tetragonal Bi2Ca5O2 (space group #123) was studied in r²SCAN, where its unit-cell volume equals 217.8 Å³ and its number of atoms in the cell equals 9.
Sr2Lu2O5 (space group P4/mmm) was studied in HISS+SOC, where its unit-cell volume equals 143.5 Å³ and its number of atoms in the cell equals 9.
ScInS3 (space group Cmc21) was studied in r2SCAN+D3(BJ), where its unit-cell volume equals 464.7 Å³, its number of formula units Z equals 4 and its volume per atom equals 23.24 Å³.
Within r²SCAN, rhombohedral Ge2S3Se (space group #166) is found to have a unit-cell volume (hexagonal axes) of 737.4 Å³ and a number of formula units Z of 6.
trigonal Sr2SCl2 (space group #164) was studied in PET-OMAD-S+D3(BJ) (machine-learned potential), where its unit-cell volume (Z = 1) equals 131.5 Å³.
monoclinic BiSb (bismuth antimonide) (space group #11) was studied in LDA, where its unit-cell volume (4 atoms) equals 128.7 Å³.
Within r²SCAN, AgCu2PTe4 (space group I-42m) is found to have a unit-cell volume of 432.8 Å³ and a number of atoms in the cell of 16.
tetragonal V3Li2O5 (space group #84) was studied in r2SCAN+U, where its unit-cell volume equals 181.8 Å³, its number of formula units Z equals 2 and its volume per atom equals 9.090 Å³.
Within PET-OMAD-S+D3(BJ) (machine-learned potential), monoclinic InBi2Sb3Te9 (space group #8) is found to have a unit-cell volume (Z = 2) of 900.5 Å³.
Within EAM (force field), Mg3Cu3Ag2 (space group C222) is found to have a unit-cell volume of 273.4 Å³ and a number of formula units Z of 2.
Within GGA-PBEsol, Bi2Se2IBr (space group Pmn21) is found to have a unit-cell volume of 368.6 Å³, a number of formula units Z of 2 and a volume per atom of 30.72 Å³.
Within WC, trigonal Al4In2As5P (space group #156) is found to have a unit-cell volume of 289.3 Å³ and a number of atoms in the cell of 12.